formula; space group; case; functional; result
F6Ga2Hf; P-3m1; -; r2SCAN+rVV10; bulk modulus 17.5 GPa
Ga4TiO8; C2/m; interstitial Ti; HSE06; "(3+/2+) thermodynamic transition level above the valence band edge 3.53 eV; (3+/2+) thermodynamic transition level below the conduction band edge 0.73 eV"
As2La3Te; Immm; -; r2SCAN+rVV10; D(E_F) with spin-orbit interaction 0.33 per eV per atom
Mg2NiZn; Fm-3m; -; PET-OMat-S (machine-learned potential); lowest Γ-point phonon frequency excluding acoustic modes (imaginary reported as negative) 99.74 cm-1